| crystal | symmetry | method | result |
|---|---|---|---|
| IrLiNa₂O₄ | P2/m | DFT-HSE06 | calculated smallest direct band-gap energy Eg,dir 2.42 eV |
| Ga₂Cu₂O₅ | P1̄ | DFT-r2SCAN | largest site-resolved magnetic moment 0.60 μ_B; magnetic polarization J 0.00 T; ferromagnetic stabilization energy relative to the lowest competing magnetic order -44 meV per magnetic atom |